Simulation summary

## Ti2PtN in R-3m
r²SCAN+SOC results
conventional cell volume (hexagonal axes): 151.8 Å³
number of atoms in the cell: 12

## AlInSb$_{2}$ in R3m
GGA-PBEsol results
unit cell volume (hexagonal axes): 382.4 Å³
number of atoms in the cell: 12
volume per atom: 31.87 Å³

## OSeZr in P2$_{1}$3
r²SCAN+rVV10 results
unit cell volume (Z = 4): 197.9 Å³
volume per atom: 16.49 Å³

## Fe$_{14}$O$_{19}$(OH)$_{4}$·2H$_{2}$O in C2
r²SCAN+U+rVV10 results
unit cell volume (94 atoms): 919.3 Å³
volume per atom: 9.780 Å³